DFT results

r2SCAN+rVV10 predicts that Tl(0001) deposited on α-MoB-type WB(110) has a work of separation of 1.47 J m-2, a work of adhesion (capped at twice the metal surface energy) of 0.94 J m-2, a contact angle (CA) of 0 degrees and an interfacial distance of 2.30 Å.